rhombohedral B₁₅K₇O₃₀SrY₂ [R32, no. 155]; r²SCAN; ratio of bulk to shear moduli (K/G) 2.80; longitudinal elastic wave velocity (vl) 5.17 km s⁻¹; vt 2.54 km s⁻¹; average speed of sound 2.86 km s⁻¹; θ_Debye 354 K; minimum lattice contribution to the thermal conductivity 0.99 W/(m·K)